First-principles data

Compound	Space group	Case	Functional	Remark	Result
Pd₆Au₅Sb	No. 71	-	r2SCAN meta-GGA	-	elastic stiffness constant C11 207 GPa; elastic stiffness constant C12 143 GPa; elastic stiffness constant C13 110 GPa; elastic stiffness constant C22 182 GPa; elastic stiffness constant C23 157 GPa; elastic stiffness constant C33 205 GPa
Fe2CoAl	F-43m	-	r2SCAN meta-GGA	-	reflection dip wavelength λ_dip 460 nm; dip reflectance 51 %
B2 MnZn	No. 221	-	r2SCAN meta-GGA	-	real part of the dielectric function at 633 nm -4.1; imaginary permittivity ε″ at 633 nm 13
Sb3As	R-3m	-	r²SCAN+rVV10	-	calculated E_gap 0.00 eV
C₄H₈AsOPS₂	No. 2	-	r²SCAN+rVV10	-	E above hull 98 meV atom⁻¹; cohesive energy 4.11 eV atom⁻¹; density ρ 2.11 g/cm^3
MgBeAl₃BO₈	No. 31	-	r2SCAN meta-GGA	-	atomic volume 8.4 Å³ per atom
Au₃In₂Si	No. 63	-	r2SCAN meta-GGA	-	number of 3p electrons per silicon atom in filled states 2.9; Si 3p-band center vs. E_F (occupied states) -3.94 eV
Rh2PtSn4	R-3m	-	r2SCAN meta-GGA	-	Bader volume averaged over Rh sites 20.0 Å³; Bader volume averaged over Pt sites 22.9 Å³; Bader volume averaged over Sn sites 19.9 Å³
SnP2	Pa-3	-	r2SCAN meta-GGA	-	density of states at the Fermi level with spin-orbit coupling 0.19 per eV per atom
amorphous As39Ge30Te31	-	-	r²SCAN+rVV10	a learned potential made the glass	density ρ 5.19 g/cm^3
ZnGeAsP	No. 9	(010) facet, top layer ZnGeAsP, then ZnGeAsP, from the bulk band edges	r2SCAN meta-GGA	-	surface IP 5.21 eV
Ti₅Si₃N	No. 193	-	r²SCAN, from the optical spectrum	-	plasma frequency ω_p of the free electrons 2.61 eV